First-principles data

Calculations on CaZnSb2 in I4/mmm, No. 139 with GGA-PBEsol yield a C44 of 19.83 GPa, a ν (Hill average) of 0.261, a polycrystalline longitudinal sound velocity of 3.676 km s⁻¹, a transverse elastic wave velocity in the polycrystal of 2.092 km s⁻¹ and a Debye temperature (elastic) of 238.2 K. Calculations on nickel trichloride in R-3, No. 148 with rev-vdW-DF2 yield a C44 of 2.90 GPa, a maximum atom-resolved spin moment of 0.677 μ_B and a ν (Hill average) of 0.340. With MACE-MPA-0 (machine-learned potential), we obtain for MnFeAl2 in P4/mmm a C44 of 133.1 GPa, a ν (Hill average) of 0.251, a polycrystalline longitudinal sound velocity of 6.338 km s⁻¹, a transverse elastic wave velocity in the polycrystal of 3.654 km s⁻¹ and a Debye temperature (elastic) of 521.3 K. With PET-MAD-S 1.6 (machine-learned potential), we obtain for Sc3RuGa2Zn3 in P-62m, No. 189 a C44 of 58.68 GPa, a highest Gamma-point phonon wavenumber of the calculated cell of 229.2 cm⁻¹, a ν (Hill average) of 0.283, a polycrystalline longitudinal sound velocity of 4.775 km s⁻¹, a transverse elastic wave velocity in the polycrystal of 2.625 km s⁻¹ and a Debye temperature (elastic) of 337.9 K. Calculations on Cs2ScCoBr6 in P-3m1, No. 164 with GGA-PBEsol yield a C44 of 7.01 GPa, a maximum atom-resolved spin moment of 1.845 μ_B, a ν (Hill average) of 0.277, a polycrystalline longitudinal sound velocity of 2.491 km s⁻¹, a transverse elastic wave velocity in the polycrystal of 1.384 km s⁻¹ and a Debye temperature (elastic) of 147.4 K. Calculations on LiTiIrSn in F-43m, No. 216 with r²SCAN yield a C44 of 100.0 GPa, a ν (Hill average) of 0.295, a polycrystalline longitudinal sound velocity of 5.090 km s⁻¹, a transverse elastic wave velocity in the polycrystal of 2.743 km s⁻¹ and a Debye temperature (elastic) of 365.8 K. Calculations on V6Sn2O in P-3m1, No. 164 with MACE-MPA-0 (machine-learned potential) (remark: doubtful: it relaxed to a cell whose proportions differ from the given one's by over 8%) yield a C44 of 56.24 GPa, a ν (Hill average) of 0.324, a polycrystalline longitudinal sound velocity of 5.088 km s⁻¹, a transverse elastic wave velocity in the polycrystal of 2.597 km s⁻¹ and a Debye temperature (elastic) of 347.6 K. With PET-OMAD-S (machine-learned potential), we obtain for CdBe2S3 in I-4m2 a C44 of 44.85 GPa, a ν (Hill average) of 0.293, a polycrystalline longitudinal sound velocity of 5.976 km s⁻¹, a transverse elastic wave velocity in the polycrystal of 3.235 km s⁻¹ and a Debye temperature (elastic) of 416.4 K. With MACE-MPA-0 (machine-learned potential), we obtain for CdLa2PbO6 in R3 a C44 of 31.80 GPa, a ν (Hill average) of 0.339, a polycrystalline longitudinal sound velocity of 4.332 km s⁻¹, a transverse elastic wave velocity in the polycrystal of 2.137 km s⁻¹ and a Debye temperature (elastic) of 284.1 K. Calculations on Sc2NiIn8 in P4/mmm with MACE-MPA-0 (machine-learned potential) yield a C44 of 23.30 GPa, a ν (Hill average) of 0.322, a polycrystalline longitudinal sound velocity of 3.639 km s⁻¹, a transverse elastic wave velocity in the polycrystal of 1.863 km s⁻¹ and a Debye temperature (elastic) of 220.4 K. With PET-OMAD-S (machine-learned potential), we obtain for Ta3B2 in P4/mbm a C44 of 179.7 GPa, a ν (Hill average) of 0.228, a polycrystalline longitudinal sound velocity of 5.552 km s⁻¹, a transverse elastic wave velocity in the polycrystal of 3.296 km s⁻¹ and a Debye temperature (elastic) of 469.6 K. Calculations on SrCu6As2 in P4/mmm, No. 123 with PET-OMAD-S (machine-learned potential) yield a C44 of 34.85 GPa, a ν (Hill average) of 0.326, a polycrystalline longitudinal sound velocity of 3.922 km s⁻¹, a transverse elastic wave velocity in the polycrystal of 1.993 km s⁻¹ and a Debye temperature (elastic) of 266.6 K.